MACE-MPA-0 (machine-learned potential) gives YLaSi2O7 [#5] a unit cell volume of 310.1 Å³, a number of formula units Z of 2 and a volume per atom of 14.10 Å³.

DFT (PBEsol) gives Be2Sn2P3Sb [#5] a cell volume V (16 atoms) of 340.7 Å³ and a volume per atom of 21.29 Å³.

SevenNet-l3i5 (machine-learned potential) gives Ta3Nb2Pt [#65] a unit cell volume of 215.4 Å³ and a number of formula units Z of 2.

r²SCAN+rVV10 gives Ga4Se3S [#12] a cell volume (32 atoms) of 763.0 Å³.

r²SCAN+D3(BJ) gives copper ditelluride [#58] a unit-cell volume of 146.7 Å³ and a number of formula units Z of 2.

DFT (PBEsol) predicts that Rb3LuBr4Cl2 [P-1] has a unit cell volume of 367.4 Å³ and a number of atoms in the cell of 10.

r²SCAN+D4 predicts that BeMg4S4Te [#160] has a unit cell volume (hexagonal axes, Z = 3) of 681.4 Å³.

MACE-MPA-0 (machine-learned potential) predicts that melilite-type Ba2MgGe2O7 has a unit cell volume (Z = 2) of 405.3 Å³.